Simulation summary

formula; symmetry; functional; bulk modulus [GPa]; experimental value
C₂SbZr₃; P6₃/mmc, #194; r²SCAN; 163; -
ScIrSn2; Cmcm; r²SCAN; 121; -
In₄MnRh₅; P4/mmm, #123; r²SCAN; 173; -
SeSn₃Te₃; P2₁/m, #11; r2SCAN+rVV10; 38; -
AsCdCu₃MnO₆; C2, #5; r2SCAN+U; 133; -
rocksalt rubidium fluoride; -; PET-OMAD, Reuss's bound at 300 K, on a structure that the potential relaxed and DFT didn't; 23; bulk modulus 26.2 GPa
NaEuS2; R-3m; r²SCAN; 42; -
MnGeBr4; C2/m; r2SCAN+U+rVV10; 21; -